First-principles data

We ran B3LYP on alpha-Zn₃P₂ and found that its unit cell volume is 792.8 Å³ and its number of atoms in the cell is 40. When Ni7 Sn1 (Fm-3m) is calculated with DFT-r2SCAN, the conventional cell volume is 372.5 Å³ and the number of formula units Z is 4. We ran WC on Ag1 Cs1 Mg1 S2 (Cmme) and found that its cell volume (Z = 4) is 527.9 Å³. When Cl1 Cs2 I3 Mg1 (Immm) is calculated with DFT-r2SCAN, the cell volume V is 587.0 Å³ and the number of atoms in the cell is 14. When Na2 Pd1 Te2 (Cmc2₁) is calculated with r²SCAN+rVV10, the cell volume V (20 atoms) is 536.8 Å³. When Mn2NiAl3 (P4/mmm) is calculated with DFT-r2SCAN, the volume of the unit cell is 77.38 Å³ and the number of atoms in the cell is 6. We ran r²SCAN+U on Cu3MgFe2O8 (R-3m) and found that its unit cell volume (hexagonal axes) is 426.7 Å³ and its number of atoms in the cell is 42. When K3 Rb3 S2 Se3 Te1 (R3) is calculated with HISS, the conventional cell volume (hexagonal axes) is 1338 Å³ and the number of atoms in the cell is 36. When PdNi2Tl (P4/mmm) is calculated with r²SCAN+rVV10, the unit cell volume (4 atoms) is 56.74 Å³. When Ge1 O4 Sn1 (I4₁/a) is calculated with SevenNet-l3i5 (machine-learned potential), the cell volume is 259.8 Å³ and the number of formula units Z is 4. We ran r²SCAN+D3(BJ) on Cs2HgSnTe4 (I-42m) and found that its conventional cell volume (16 atoms) is 627.1 Å³ and its volume per atom is 39.20 Å³. We ran WC on Cs2CuCl3Br (I4mm) and found that its cell volume V is 411.1 Å³ and its number of formula units Z is 2. When Au1 In4 Pd1 (P4/mmm) is calculated with MS-PBEl, the cell volume V (6 atoms) is 135.4 Å³. We ran DFT-r2SCAN on Ag3 Ca2 (Cmce) and found that its conventional cell volume is 490.6 Å³ and its number of atoms in the cell is 20. We ran DFT-r2SCAN on Hf2IrPt5 (P-62m) and found that its unit cell volume (Z = 3) is 383.0 Å³. When Al7 Cu5 Eu1 (Imm2) is calculated with DFT-r2SCAN, the unit cell volume is 386.1 Å³ and the number of atoms in the cell is 26. We ran r²SCAN+rVV10 on La2 S6 Ti1 W1 (P-1) and found that its unit-cell volume (80 atoms) is 1730 Å³. When Cs2 F6 Pb1 (Fm-3m) is calculated with r²SCANh, the cell volume V is 788.8 Å³, the number of atoms in the cell is 36 and the volume per atom is 21.91 Å³. When Mg1 S6 Zn5 (P31m) is calculated with PET-OMat-S (machine-learned potential), the unit-cell volume (12 atoms) is 248.2 Å³ and the volume per atom is 20.69 Å³. When Pb2ZrHfO6 (P4/mmm) is calculated with DFT-r2SCAN, the unit cell volume (10 atoms) is 141.0 Å³. When Te (Pm-3m) is calculated with DFT-r2SCAN, the unit cell volume (1 atom) is 32.36 Å³. We ran DFT-r2SCAN on Y2CoCu (Amm2) and found that its conventional cell volume (Z = 2) is 167.9 Å³. When AgCuCdSnS4 (I-4) is calculated with DFT-r2SCAN, the unit cell volume is 364.5 Å³ and the number of formula units Z is 2. We ran DFT-r2SCAN on Sc8Rh2Al (Imm2) and found that its unit cell volume is 461.1 Å³ and its number of atoms in the cell is 22. We ran DFT-PBE on La1 O3 Ti1 (R-3c) and found that its unit cell volume (hexagonal axes, Z = 6) is 373.2 Å³. We ran DFT-PBEsol on MoNi3Co2 (P-6m2) and found that its volume of the conventional unit cell (6 atoms) is 68.22 Å³ and its volume per atom is 11.37 Å³. We ran DFT-PBE on Ca2PtIn (Fm-3m) and found that its cell volume (Z = 4) is 392.2 Å³. When Ag2 Mg1 S4 Si1 (I-42m) is calculated with r²SCAN+rVV10, the cell volume is 342.4 Å³ and the number of atoms in the cell is 16. When rock-salt InSe (Fm-3m) is calculated with optB88-vdW, the volume of the unit cell is 207.7 Å³ and the number of formula units Z is 4. We ran DFT-r2SCAN on Al3B5 (R-3m) and found that its cell volume V (hexagonal axes) is 220.8 Å³ and its number of formula units Z is 3. We ran r²SCANh on Ga2 Si1 Te1 (I-42d) and found that its cell volume V (Z = 4) is 410.6 Å³. We ran r²SCAN+rVV10 on As2 S2 Te1 (C2/m) and found that its cell volume is 493.4 Å³, its number of formula units Z is 4 and its volume per atom is 24.67 Å³.